Calculations on LiGaOS [Pmc21] with DFT (r2SCAN) yield a Ga quadrupolar coupling magnitude of 12.2 MHz, a highest Ga NQR frequency of 6.10 MHz, an electric field gradient V_zz at O of 6.92 ×10²¹ V/m², an oxygen electric field gradient (EFG) asymmetry parameter of 0.76, an O quadrupolar coupling magnitude of 4.28 MHz and a highest O NQR frequency of 1.18 MHz.
With r2SCAN+U, we obtain for MgTiMo(PO4)3 [R3c] a Ti quadrupolar coupling magnitude of 0.901 MHz, a highest Ti NQR frequency of 0.193 MHz, an electric field gradient V_zz at Mo of 2.18 ×10²¹ V/m², a molybdenum electric field gradient (EFG) asymmetry parameter of 0.00, a Mo quadrupolar coupling magnitude of 1.16 MHz and a highest Mo NQR frequency of 0.348 MHz.
Calculations on LiBe2AlTe4 [I-42m] with r2SCAN+rVV10 yield a Be quadrupolar coupling magnitude of 0.094 MHz, a highest Be NQR frequency of 0.047 MHz, an electric field gradient V_zz at Al of -0.76 ×10²¹ V/m², an aluminum electric field gradient (EFG) asymmetry parameter of 0.00, an Al quadrupolar coupling magnitude of 2.71 MHz and a highest Al NQR frequency of 0.813 MHz.
With DFT (r2SCAN), we obtain for Zr3TiNb3N8 [R-3m] a Ti quadrupolar coupling magnitude of 3.99 MHz, a highest Ti NQR frequency of 0.855 MHz, an electric field gradient V_zz at Nb of -1.07 ×10²¹ V/m², a niobium electric field gradient (EFG) asymmetry parameter of 0.91, a Nb quadrupolar coupling magnitude of 8.30 MHz and a highest Nb NQR frequency of 1.29 MHz.
Calculations on Y6Ga2O [P2_1/c] with DFT (r2SCAN) yield an O quadrupolar coupling magnitude of 0.781 MHz and a highest O NQR frequency of 0.222 MHz.
Calculations on Ca2Pt4Si3As [P-4m2] with DFT (r2SCAN) yield an As quadrupolar coupling magnitude of 71.7 MHz and a highest As NQR frequency of 35.9 MHz.
Calculations on V6Cr2Ga [C2/m] with DFT (r2SCAN) yield a Ga quadrupolar coupling magnitude of 7.29 MHz and a highest Ga NQR frequency of 3.69 MHz.
Calculations on Ac2O(CN2)2 [C2/c] with DFT (r2SCAN) yield an O quadrupolar coupling magnitude of 0.422 MHz and a highest O NQR frequency of 0.118 MHz.
Calculations on CaAg3Ga2 [Cmmm] with DFT (r2SCAN) yield a Ga quadrupolar coupling magnitude of 13.0 MHz and a highest Ga NQR frequency of 6.53 MHz.
With r2SCAN+rVV10, we obtain for Cu2MnSnTe3S [Cm] a Mn quadrupolar coupling magnitude of 23.3 MHz, a highest Mn NQR frequency of 6.98 MHz, an electric field gradient V_zz at Sn of 4.72 ×10²¹ V/m², a tin electric field gradient (EFG) asymmetry parameter of 0.23, an electric field gradient V_zz at S of 9.65 ×10²¹ V/m² and a sulfur electric field gradient (EFG) asymmetry parameter of 0.11.
Calculations on Mg2InSn2 [P4/mbm] with DFT (r2SCAN) yield an In quadrupolar coupling magnitude of 106 MHz, a highest In NQR frequency of 17.7 MHz, an electric field gradient V_zz at Sn of -13.2 ×10²¹ V/m² and a tin electric field gradient (EFG) asymmetry parameter of 0.57.
Calculations on AgPb4O4Cl [P4/n] with r2SCAN+rVV10 yield an O quadrupolar coupling magnitude of 2.08 MHz, a highest O NQR frequency of 0.620 MHz, an electric field gradient V_zz at Cl of 5.92 ×10²¹ V/m², a chlorine electric field gradient (EFG) asymmetry parameter of 0.00, a Cl quadrupolar coupling magnitude of 11.7 MHz and a highest Cl NQR frequency of 5.84 MHz.
Calculations on LaCuSnS3 [Pnma] with DFT (r2SCAN) yield a Cu quadrupolar coupling magnitude of 12.6 MHz, a highest Cu NQR frequency of 6.54 MHz, an electric field gradient V_zz at Sn of -5.29 ×10²¹ V/m² and a tin electric field gradient (EFG) asymmetry parameter of 0.05.
With r2SCAN+rVV10, we obtain for CsKPH [P3m1] a H quadrupolar coupling magnitude of 0.118 MHz and a highest H NQR frequency of 0.088 MHz.
Calculations on NH4CuPO4·H2O [P2_1/c] with r2SCAN+U+rVV10 yield a Cu quadrupolar coupling magnitude of 82.5 MHz, a highest Cu NQR frequency of 41.7 MHz, an electric field gradient V_zz at P of -1.36 ×10²¹ V/m² and a phosphorus electric field gradient (EFG) asymmetry parameter of 0.81.
Calculations on NbMo4Cr [P4/mmm] with DFT (r2SCAN) yield a Cr quadrupolar coupling magnitude of 7.08 MHz and a highest Cr NQR frequency of 3.54 MHz.